## skutterudite PrRu4Sb12, Ru 3d5/2
HSE06 hybrid DFT results
binding energy from the Fermi level: 277.16 eV

## CrB-type NbB [Cmcm], Nb 3d core level, reference: niobium, in space group 229
r2SCAN meta-GGA results
binding energy from the Fermi level: 203.15 eV
binding energy shift: 0.85 eV
initial state part of the shift: 0.64 eV
screening part of the shift: 0.21 eV

## Ti3NbN4 [Pm-3m], Nb 3d core level, reference: niobium, in space group 229
r2SCAN meta-GGA results
binding energy from the Fermi level: 204.31 eV
binding energy shift: 2.01 eV
initial state part of the shift: 2.14 eV
screening part of the shift: -0.12 eV

## A15 V3Pd, V 2p, reference: vanadium, in space group 229
r2SCAN meta-GGA results
binding energy from the Fermi level: 512.43 eV
binding energy shift: 0.33 eV
initial state part of the shift: 0.39 eV
screening part of the shift: -0.05 eV

## Hf5Al3N [P6_3/mcm], N 1s, reference: TiN, in space group 225
r2SCAN meta-GGA results
binding energy from the Fermi level: 396.79 eV
binding energy shift: -0.38 eV
initial state part of the shift: -0.35 eV
screening part of the shift: -0.03 eV

## SrRhGe3 [I4mm], Rh 3d, reference: rhodium, in space group 225
r2SCAN meta-GGA results
binding energy from the Fermi level: 307.03 eV
binding energy shift: -0.17 eV
initial state part of the shift: -0.60 eV
screening part of the shift: 0.43 eV

## WRh3 [P6_3/mmc], Rh 3d, reference: rhodium, in space group 225
r2SCAN meta-GGA results
binding energy from the Fermi level: 307.45 eV
binding energy shift: 0.25 eV
initial state part of the shift: 0.14 eV
screening part of the shift: 0.10 eV

## RhSn2 [Cmce], Sn 3d, reference: white tin, in space group 141
r2SCAN meta-GGA results
binding energy from the Fermi level: 484.92 eV
binding energy shift: 0.02 eV
initial state part of the shift: -0.13 eV
screening part of the shift: 0.15 eV